formula; space group; functional; remark; result
CsLa2CAs; P4mm; PET-OMat-S (machine-learned potential); -; unit cell volume (Z = 1) 197.3 Å³
Bi2GeO5; #36; DFT-r2SCAN; -; unit cell volume (Z = 4) 469.8 Å³
Hg3Se2Te3Zn2; #44; DFT-PBEsol; -; "unit cell volume (20 atoms) 585.8 Å³; volume per atom 29.29 Å³"
Cs2MnF6 (caesium hexafluoromanganate(IV)); #225; DFT-r2SCAN; -; "unit cell volume (Z = 4) 714.6 Å³; volume per atom 19.85 Å³"
LiBa2Cd; Fm-3m; DFT (LDA); -; "unit cell volume (16 atoms) 559.4 Å³; volume per atom 34.96 Å³"
Cd4Zn4Se7Te; P3m1; Stillinger-Weber (force field); -; "unit cell volume (16 atoms) 411.5 Å³; volume per atom 25.72 Å³"
Co2MgSc; #63; DFT-PBEsol; -; "unit cell volume 221.2 Å³; number of formula units Z 4"
Ag2Mo3Te6; #12; r2SCAN+rVV10; -; unit cell volume (Z = 4) 1051 Å³
HRhSc; #123; DFT-PBEsol; -; "unit cell volume 35.25 Å³; number of atoms in the cell 3; volume per atom 11.75 Å³"
Sr2VO4F; C2/m; DFT-r2SCAN; -; "unit cell volume (32 atoms) 486.7 Å³; volume per atom 15.21 Å³"
AuMg3; #194; DFT-r2SCAN; -; "unit cell volume (Z = 2) 160.6 Å³; volume per atom 20.07 Å³"
Ag2MnS6Sb2; #12; r2SCAN+rVV10; -; "unit cell volume (Z = 2) 454.6 Å³; volume per atom 20.67 Å³"
FeNiSn2Zr2; #90; PET-OMat-S (machine-learned potential); -; "unit cell volume (Z = 2) 217.4 Å³; volume per atom 18.12 Å³"
As3LaO9; #20; DFT-r2SCAN; -; "unit cell volume 809.6 Å³; number of atoms in the cell 52; volume per atom 15.57 Å³"
La3Y3TaNbO14; P1; DFT-PBEsol; -; unit cell volume (Z = 1) 301.9 Å³
TlYTe2; R3m; r2SCAN+rVV10; -; "unit cell volume (hexagonal axes, Z = 3) 413.2 Å³; volume per atom 34.43 Å³"
Mn3Ag3O4; R-3m; PET-OMat-S (machine-learned potential); not the ground state; "unit cell volume (hexagonal axes) 559.1 Å³; number of formula units Z 3"
Be2P3Pb2Sb; #5; DFT-PBEsol; -; "unit cell volume 356.5 Å³; number of atoms in the cell 16"
WS3 (tungsten(VI) sulfide); #191; DFT (LDA); -; unit cell volume (12 atoms) 321.9 Å³
O6Si2Sn; #21; DFT-PBE; -; "unit cell volume (18 atoms) 298.0 Å³; volume per atom 16.56 Å³"
MoN (molybdenum mononitride); #194; DFT-PBE; -; "unit cell volume (Z = 4) 80.58 Å³; volume per atom 10.07 Å³"
AlGaO3; #62; DFT-PBEsol; -; unit cell volume (20 atoms) 177.2 Å³
Ga2Ge2LaY; #164; DFT-PBEsol; doubtful: the cell's symmetry or starting geometry may have kept it from a lower structure; "unit cell volume 127.3 Å³; number of atoms in the cell 6; volume per atom 21.21 Å³"
AlInSc4Si4; #83; SCAN+rVV10; -; "unit cell volume 178.1 Å³; number of atoms in the cell 10"